Formula & Space group & Method & Result \\
\hline
C3 Ge1 Sn4 & R3m & rev-vdW-DF2 & unit cell volume (hexagonal axes, 24 atoms) 456.8 Å³ \\
Al1 In3 N4 & Pm & GFN1-xTB (tight binding) & cell volume 128.4 Å³; number of formula units Z 1 \\
Ba1 Ce1 O6 Sn1 Sr1 & F$\bar{4}$3m & r²SCAN & unit cell volume (Z = 4) 618.0 Å³; volume per atom 15.45 Å³ \\
CeCrS3 & Pnma & GGA-PBEsol & unit cell volume 359.0 Å³; number of formula units Z 4 \\
TiAg & Pm-3m & GGA-PBEsol & unit cell volume 33.77 Å³; number of formula units Z 1; volume per atom 16.88 Å³ \\
B3 N1 P2 & P3m1 & PET-OMAD-S (machine-learned potential) & cell volume 116.3 Å³; number of formula units Z 2 \\
MgTiAuPd & F-43m & r²SCAN+SOC & cell volume 261.0 Å³; number of atoms in the cell 16 \\
Bi6 Mo1 O12 & R$\bar{3}$ & r²SCAN & cell volume V (hexagonal axes, 57 atoms) 877.2 Å³ \\
Ga2 Sc1 Si2 Ta1 & C2 & PET-OMAD-S (machine-learned potential) & unit-cell volume 191.1 Å³; number of formula units Z 2 \\
Ag1 Ca2 Rh1 & Fm$\bar{3}$m & r²SCAN & conventional cell volume (16 atoms) 350.7 Å³ \\
rock salt GdAs & - & r²SCAN & volume of the unit cell 204.2 Å³; number of formula units Z 4 \\
D019 Ti$_3$Al & - & GGA-PBEsol & volume of the conventional unit cell 128.7 Å³; number of atoms in the cell 8; volume per atom 16.09 Å³ \\
As6 Mg4 Pt1 Rh6 & Im$\bar{3}$m & r²SCAN & unit-cell volume (Z = 2) 537.5 Å³; volume per atom 15.81 Å³ \\
low-temperature LaIr$_2$Si$_2$ & - & PET-OMAD-S (machine-learned potential) & conventional cell volume (10 atoms) 172.5 Å³ \\
1T-HfS2 & P-3m1 & r²SCAN+D3(BJ) & volume of the unit cell 66.54 Å³; number of atoms in the cell 3 \\
TlPbSe2 & Cmmm & r²SCAN & unit cell volume (16 atoms) 460.6 Å³ \\
Mo3Cu2 & I4/mmm & r²SCAN+SOC & volume of the conventional unit cell 141.4 Å³; number of atoms in the cell 10; volume per atom 14.14 Å³ \\
Nb3 Se6 V1 & P6$_3$22 & GGA-PBEsol & unit cell volume 387.3 Å³; number of formula units Z 2 \\
ordered W$_{0.875}$Mo$_{0.125}$ & P$\bar{4}$m2 & EAM (force field) & volume of the unit cell 132.9 Å³; number of atoms in the cell 8 \\
Al1 P2 Rb1 & P2$_1$2$_1$2$_1$ & r²SCAN & volume of the unit cell (16 atoms) 421.4 Å³; volume per atom 26.34 Å³ \\
CuAu-I ordered In$_{0.5}$Ga$_{0.5}$As & - & r²SCAN & unit-cell volume 102.1 Å³; number of atoms in the cell 4 \\
Fe3 Ge1 & Fm$\bar{3}$m & PET-OMat-S (machine-learned potential) & conventional cell volume 185.1 Å³; number of formula units Z 4 \\
Au3 Ca4 Ge1 & I4/mmm & r²SCAN & cell volume V 377.1 Å³; number of formula units Z 2 \\
Mg4ZnSe5 & I4/m & WC & volume of the conventional unit cell 407.0 Å³; number of formula units Z 2 \\
Cl3 K1 Sr1 & P4/mbm & GGA-PBE & cell volume V 340.9 Å³; number of atoms in the cell 10 \\
ordered In$_{0.2}$Al$_{0.8}$Sb & Cm & SevenNet-l3i5 (machine-learned potential) & unit cell volume 628.1 Å³; number of atoms in the cell 20 \\
δ-HAlO$_2$ & Pmn2$_1$ & r²SCAN+D4+SOC & conventional cell volume 55.94 Å³; number of formula units Z 2 \\
Cu6 F12 Rh1 & R$\bar{3}$ & r²SCAN+U & cell volume V (hexagonal axes) 668.0 Å³; number of formula units Z 3 \\
Cl3 In2 Na1 & Immm & r²SCAN & volume of the conventional unit cell (Z = 2) 342.8 Å³ \\
C4 Ti3 V1 & R$\bar{3}$m & r²SCAN & cell volume V (hexagonal axes, Z = 3) 235.0 Å³ \\
beta-InSe & P63/mmc & rev-vdW-DF2 & conventional cell volume 240.8 Å³; number of atoms in the cell 8 \\
SrCuScF6 & P-1 & r²SCAN & volume of the conventional unit cell (Z = 2) 252.0 Å³; volume per atom 14.00 Å³ \\